Simulation summary

* F9 Ga1 K3 Li2 (space group #164): r2SCAN cell volume (Z = 1) 186.4 Å³, volume per atom 12.43 Å³
* Bi1 Li1 O3 (space group #167): PBE volume of the conventional unit cell (hexagonal axes, Z = 6) 372.9 Å³
* Pb2 S3 Se2 Zn3 (space group #160): vdW-DF3-opt2 unit cell volume (hexagonal axes, 30 atoms) 769.4 Å³
* Br4 Cu1 K1 Tl1 (space group #11): r2SCAN+rVV10 unit-cell volume (14 atoms) 427.4 Å³
* Hg2 Pb2 S5 Sn1 (space group #160): r2SCAN cell volume V (hexagonal axes) 715.2 Å³, number of formula units Z 3
* Ca3SbBO3 (space group P63/mmc): r2SCAN unit cell volume 291.5 Å³, number of formula units Z 2
* CrB-type VB: SevenNet-0 (machine-learned potential) cell volume V (Z = 4) 72.82 Å³
* C4 Th1 U1 (space group #123): r2SCAN volume of the unit cell 87.18 Å³, number of atoms in the cell 6